DFT results

Crystal & Symmetry & Case & Method & Remark & Result & expt. \\
\hline
BaAl2O(BO3)2 & R32 & Ba vacancy & DD-RSH-CAM & further charges may be stable & (−1/−2) level relative to the valence band maximum 3.48 eV; (−1/−2) level's depth below the conduction band minimum 5.77 eV & - \\
amorphous Si4O5N2 & - & Ge on Si's site, mean over sites & HSE06 & this method failed its lab check in oxides; a learned potential made the glass; HSE06 spreads holes too much in silica; the carrier often lies away from the defect & (+1/0) level relative to the valence band maximum 0.12 eV; donor ionization energy (+1/0) 5.34 eV & - \\
4H-SiC & P63mc & B on C's site next to B on C's site & HSE06 & - & (+1/0) level relative to the valence band maximum 0.03 eV; donor ionization energy (+1/0) 3.11 eV; acceptor ionization energy (0/−1) 1.09 eV; (0/−1) level's depth below the conduction band minimum 2.05 eV; (−1/−2) level relative to the valence band maximum 1.58 eV; (−1/−2) level's depth below the conduction band minimum 1.56 eV & - \\
zircon-type hafnium orthosilicate & - & complex formed by a titanium substitutional on hafnium and a missing hafnium atom (Ti_Hf–v_Hf) & PBE0 & Ti_Hf–v_Hf(-4) may not be converged & (−2/−4) level relative to the valence band maximum 2.56 eV & - \\
trigonal ordered MoSe₁.₅S₀.₅ & P3m1, #156 & sulfur on the molybdenum site (S_Mo), site at 0 0 0, multiplicity 1, Wyckoff letter a & HSE06 & further charges may be stable & acceptor ionization energy (0/−1) 0.75 eV; (0/−1) level's depth below the conduction band minimum 0.47 eV & - \\
β-Ga2O3 & C2/m & Ge on Ga's site next to Ge on Ga's site & HSE06 & at or just beyond a band edge in HSE06 & (+2/0) level relative to the valence band maximum 4.25 eV; (+2/0) level's depth below the conduction band minimum -0.07 eV & - \\
rhombohedral ordered Mg₀.₂Cd₀.₈Te & R3m, #160 & interstitial cadmium (Cdᵢ) & HSE06 & further charges may be stable & (+2/+1) level relative to the valence band maximum 1.47 eV; (+2/+1) level's depth below the conduction band minimum 0.31 eV; (+1/0) level relative to the valence band maximum 1.64 eV; donor ionization energy (+1/0) 0.14 eV & - \\
tetragonal CaB₂C₂ & I4/mcm, #140 & lanthanum substitutional on calcium (La_Ca) & HSE06 & - & (+1/0) level relative to the valence band maximum 0.97 eV; donor ionization energy (+1/0) 0.03 eV & - \\
monoclinic HfO2 & P21/c & C on O's site next to La on Hf's site & HSE06 & - & (−1/−2) level relative to the valence band maximum 3.68 eV; (−1/−2) level's depth below the conduction band minimum 2.00 eV; (−2/−3) level relative to the valence band maximum 3.86 eV; (−2/−3) level's depth below the conduction band minimum 1.82 eV & - \\
amorphous O₀.₆Al₀.₄ & - & gold substitutional on aluminum (Au_Al), arithmetic mean over sites & r2SCAN & the same calculation in HSE06 failed its lab check; a learned potential made the glass & (+1/0) level relative to the valence band maximum 0.06 eV; acceptor ionization energy (0/−1) 1.64 eV; (−1/−2) level relative to the valence band maximum 2.08 eV; (0/−2) level relative to the valence band maximum 1.86 eV & - \\
cubic carbon & Fd-3m, #227 & complex formed by a substitutional aluminum dopant and a substitutional germanium dopant (Al_C–Ge_C) & r2SCAN & - & (+1/0) level relative to the valence band maximum 2.04 eV; acceptor ionization energy (0/−1) 2.65 eV & - \\
cubic ordered ZnTe₀.₇₅Se₀.₂₅ & P-43m, #215 & tellurium on the zinc site (Te_Zn) & HSE06 & further charges may be stable & (+2/+1) level relative to the valence band maximum 0.30 eV; (+2/+1) level's depth below the conduction band minimum 1.78 eV; (+1/0) level relative to the valence band maximum 0.43 eV; donor ionization energy (+1/0) 1.65 eV; (0/−2) level relative to the valence band maximum 1.51 eV; (0/−2) level's depth below the conduction band minimum 0.58 eV & - \\
diamond cubic Si & Fd-3m & Se on Si's site & r2SCAN & - & (+2/+1) level relative to the valence band maximum 0.22 eV; (+1/0) level relative to the valence band maximum 0.58 eV & Si (Fd-3m): defect level below the conduction band = 0.59 eV (for Se, double donor, singly ionized state, isolated substitutional), defect level below the conduction band = 300 meV (for Se, donor, thermal ionisation energy) \\
rhombohedral RbSmO₂ & R-3m, #166 & zirconium substitutional on samarium (Zr_Sm) & DD-RSH-CAM & further charges may be stable; 4f levels left out & (+1/0) level relative to the valence band maximum 6.26 eV; donor ionization energy (+1/0) 0.26 eV & - \\
orthorhombic CaAgSb & Pnma, #62 & holmium substitutional on calcium (Ho_Ca) & r2SCAN with HSE06 band edges & further charges may be stable; 4f levels left out & (+1/0) level relative to the valence band maximum 0.40 eV; donor ionization energy (+1/0) 0.02 eV & - \\
Ca2Ti3O8 & C2/m & Li on Ca's site & HSE06 & - & (+2/+1) level relative to the valence band maximum 0.88 eV; (+2/+1) level's depth below the conduction band minimum 3.54 eV; (+1/−1) level relative to the valence band maximum 1.22 eV; (+1/−1) level's depth below the conduction band minimum 3.20 eV & - \\